When monoclinic Bi2 Fr2 Pb1 in C2/m is calculated with r2SCAN+rVV10, the unit cell volume is 899.0 Å³ and the number of formula units Z is 4.
When tetragonal Ba1 O4 Pt1 Tl2 in I4̄m2 is calculated with HSE06, the unit cell volume (Z = 2) is 286.2 Å³ and the volume per atom is 17.89 Å³.
We ran r2SCAN+D3(BJ) on trigonal Pt2 Se3 Te3 Zr1 in P3m1 and found that its unit cell volume (9 atoms) is 219.6 Å³.
When tetragonal Be3 Hg1 O4 in I4̄2m is calculated with r2SCAN+rVV10, the unit cell volume (16 atoms) is 142.6 Å³ and the volume per atom is 8.910 Å³.
We ran MACE-MPA-0 (machine-learned potential) on Bi2Si2O7 in C2/m and found that its unit cell volume is 314.4 Å³ and its number of atoms in the cell is 22.
When trigonal Cd5 Hg1 Se4 Te2 in P3m1 is calculated with r2SCAN+rVV10, the unit cell volume is 366.0 Å³ and the number of atoms in the cell is 12.
When rhombohedral As3 Au2 Ba3 Pt1 in R32 is calculated with HSE12, the unit cell volume (hexagonal axes, Z = 3) is 728.9 Å³.
When orthorhombic Ag2 Cs2 Mn1 Te4 in C222 is calculated with r2SCAN, the unit cell volume is 643.3 Å³, the number of formula units Z is 2 and the volume per atom is 35.74 Å³.
When monoclinic Cd2 Fr2 S3 in C2/m is calculated with r2SCAN+rVV10, the unit cell volume (Z = 2) is 443.7 Å³ and the volume per atom is 31.69 Å³.
We ran HSE06 on Pb2CdSeTe2 in P3m1 and found that its unit cell volume (6 atoms) is 182.9 Å³.
We ran r2SCAN on cubic O7 Sr2 Ta2 in Fd3̄m and found that its unit cell volume (Z = 8) is 1205 Å³.
We ran PET-OMAD-S (machine-learned potential) on rhombohedral Al1 N1 Zr2 in R3̄m and found that its unit cell volume (hexagonal axes) is 193.0 Å³ and its number of formula units Z is 3.
When monoclinic Np1 Rb2 Se4 Tl1 in P2/m is calculated with r2SCAN+rVV10, the unit cell volume (Z = 1) is 251.7 Å³.
When cubic Co1 F3 in Pm3̄m is calculated with MACE-MPA-0 (machine-learned potential), the unit cell volume (Z = 1) is 57.89 Å³.
We ran r2SCAN on Sc4AuZn3 in P4/mmm and found that its unit cell volume (8 atoms) is 149.2 Å³.
We ran r2SCAN on orthorhombic Ca2 Cd1 Pt2 in Immm and found that its unit cell volume is 222.7 Å³, its number of atoms in the cell is 10 and its volume per atom is 22.27 Å³.
When orthorhombic Ba1 S6 Sb2 Sn1 in Pmn2₁ is calculated with r2SCAN, the unit cell volume is 501.2 Å³ and the number of formula units Z is 2.
We ran PBEsol on trigonal Nb1 O9 Sr4 Ta1 in P3c1 and found that its unit cell volume is 452.3 Å³ and its number of formula units Z is 2.
We ran r2SCAN+rVV10 on tetragonal As1 Na1 Rh1 in P4/nmm and found that its unit cell volume (6 atoms) is 111.8 Å³ and its volume per atom is 18.64 Å³.
When Nb6AgPd3 in Amm2 is calculated with r2SCAN, the unit cell volume is 339.9 Å³, the number of atoms in the cell is 20 and the volume per atom is 17.00 Å³.
We ran r2SCAN+SOC on orthorhombic Hf1 N1 Zr1 in Pmn2₁ and found that its unit cell volume (6 atoms) is 94.26 Å³.
When rhombohedral Cl4 H18 N6 O8 Rb1 Ru1 in R3̄ is calculated with r2SCAN+rVV10, the unit cell volume (hexagonal axes, 114 atoms) is 1168 Å³.
We ran PET-MAD-S 1.6 (machine-learned potential) on AuPd2InSn2 in P-3m1 and found that its unit cell volume (Z = 1) is 120.1 Å³ and its volume per atom is 20.01 Å³.
We ran r2SCAN on Ti6RhGa5 in Immm and found that its unit cell volume (Z = 2) is 370.1 Å³.